DFT (r2SCAN) run on trigonal MnTiAs2 (P-3m1, #164) finished: unit cell volume (Z = 1) = 69.76 Å³
DFT (r2SCAN) run on tetragonal TlRu2Sc3 (P4/mmm, #123) finished: unit-cell volume = 110.8 Å³, number of atoms in the cell = 6
DFT-PBEsol run on RbKH2S2O6 (P1) finished: unit cell volume = 169.9 Å³, number of atoms in the cell = 12
DFT-PBEsol run on trigonal Zn3Mg3TeSe5 (P31m, #157) finished: volume of the conventional unit cell (12 atoms) = 302.5 Å³